Simulation summary

At the DFT (r2SCAN) level, Hf5GaLa2SrSe3S10 (C2/m) shows a fraction of the Wulff shape covered by the predominant {hkl} family of 80 %, an elongation of the equilibrium morphology of 1.24 and a nanoparticle formation energy (size 5 nm) of -1.809 eV atom⁻¹.

At the DFT (r2SCAN) level, RbCu2Al3O6 (R-3m) shows a fraction of the Wulff shape covered by the predominant {hkl} family of 71 %, an elongation of the equilibrium morphology of 1 and a nanoparticle formation energy (size 5 nm) of -2.297 eV atom⁻¹.